Calculated properties

hexagonal Si₃N₄(0001) grown on hexagonal ZnS(0001)A [4H polytype]
functional: r2SCAN+rVV10 with HSE06 band edges
conduction offset (film less substrate): 3.53 eV

F-43m CdTe(110) on F-43m InSb(110)
functional: HSE06
remark: this method missed its lab check
conduction offset (film less substrate): 0.45 eV

AlSb(110) grown on Sr₃BiN(110)
functional: r2SCAN+rVV10 with HSE06 band edges
conduction offset (film less substrate): 0.419 eV

BeTe(110) grown on AlAs(110)
functional: HSE06
remark: this method missed its lab check
conduction offset (film less substrate): 0.69 eV